MoCdPoO6 (space group P-421m) / r2SCAN+rVV10 shifted to the HSE06 gap / refractive index in the long-wavelength limit: 2.20 / ε_∞: 4.83 / real part of the complex refractive index at 589 nm: 2.27 / Δn(λ → ∞): 0.084 / optical birefringence at 589 nm: 0.098 / Abbe number: 23
InBrI2 (space group P-1) / r2SCAN+D3(BJ) / mean atomic volume: 42 Å3/atom
InIr5Y2B2 (space group P4/mbm) / r2SCAN / DOS at E_F with SOC: 0.23 per eV per atom
Ag3Pd12Mn (space group P4/mmm) / r2SCAN / PDOS(E_F) of manganese 3d orbitals per eV per atom of Mn: 0.16 / PDOS(E_F) of palladium 4d orbitals per eV per atom of Pd: 1.03 / PDOS(E_F) of silver 4d orbitals per eV per atom of Ag: 0.077
OsSb2 (space group Pnnm), at 300 K / r2SCAN / phonon frequency below which 50% of the heat is carried for a grain size of 100 nm: 104 cm⁻¹ / phonon frequency below which 90% of the heat is carried for a grain size of 100 nm: 170 cm⁻¹
SnCdTl2Cl6 (space group R-3) / r2SCAN+rVV10 / energy above hull (E_hull): 49 meV atom⁻¹ / energy of cohesion: 3.00 eV atom⁻¹ / theoretical density: 4.89 g cm⁻³ / formation enthalpy with spin-orbit coupling: -1.217 eV atom⁻¹
InGaZnO4 (space group P2/m), vacancy of Zn next to interstitial H, an ordered alloy / HSE06 (remark: the host may rearrange around v_Zn(0)) / pairing energy (neutral defects, positive means attraction): 3.72 eV
P-3m1 SrMg2Sb2(0001) on R-3c Al2O3(0001) / r2SCAN+rVV10 with HSE06 band edges / VBO (film − the substrate): 4.42 eV / CBO (film − the substrate): -2.48 eV
ScGeMoO6 (space group P42nm) / r2SCAN+U / average molybdenum spin moment with its induced spin polarisation included: 1 μB
CoLa2BaS5 (space group I4/mcm) / r2SCAN / bulk/shear modulus ratio: 1.79 / longitudinal wave speed c_L: 4.75 km/s / transverse wave speed c_T: 2.69 km/s / average acoustic velocity: 2.99 km/s / Debye temp.: 308 K / lower limit of lattice thermal conductivity: 0.68 W/mK
Cu2Lu2O5 (space group Pna21) / r2SCAN / B_0: 140 GPa
Pt4RhSc5 (space group P4/mmm) / r2SCAN / real part ε_1 of the complex permittivity for 633 nm light: -7.6 / optical dielectric constant (imaginary part, 633 nm): 7.5